Calculated properties

compound & symmetry & method & remark & phonon cutoff frequency [1/cm] \\
\hline
BaCa2PdO5 & Immm & DFT-r2SCAN & has imaginary modes; may be too low, without LO-TO splitting & 834 \\